Computed values

Compound & Space group & Theory & Result \\
\hline
orthorhombic Ga$_{9}$Mn$_{2}$La$_{3}$ & No. 71 & r²SCAN & Fermi-level DOS projected onto La 5d orbitals (per eV per La atom) 0.41; Fermi-level DOS projected onto La 4f orbitals (per eV per La atom) 0.064; Fermi-level DOS projected onto Mn 3d orbitals (per eV per Mn atom) 0.38; Fermi-level DOS projected onto Ga 4s orbitals (per eV per Ga atom) 0.036; Fermi-level DOS projected onto Ga 4p orbitals (per eV per Ga atom) 0.14 \\
Pd8CuZn2 & C2/m & r²SCAN & Fermi-level DOS projected onto Pd 4d orbitals (per eV per Pd atom) 0.85; Fermi-level DOS projected onto Cu 3d orbitals (per eV per Cu atom) 0.23; Fermi-level DOS projected onto Zn 3d orbitals (per eV per Zn atom) 0.008 \\
tetragonal Al$_{2}$Cu$_{2}$PdIrTi$_{2}$ & No. 115 & r²SCAN & Fermi-level DOS projected onto Ti 3d orbitals (per eV per Ti atom) 1.24; Fermi-level DOS projected onto Ir 5d orbitals (per eV per Ir atom) 0.41; Fermi-level DOS projected onto Pd 4d orbitals (per eV per Pd atom) 0.12; Fermi-level DOS projected onto Cu 3d orbitals (per eV per Cu atom) 0.25; Fermi-level DOS projected onto Al 3p orbitals (per eV per Al atom) 0.33 \\
orthorhombic Zn$_{6}$AgCu$_{5}$ & No. 65 & r²SCAN & Fermi-level DOS projected onto Cu 3d orbitals (per eV per Cu atom) 0.065; Fermi-level DOS projected onto Ag 4d orbitals (per eV per Ag atom) 0.035; Fermi-level DOS projected onto Zn 3d orbitals (per eV per Zn atom) 0.006 \\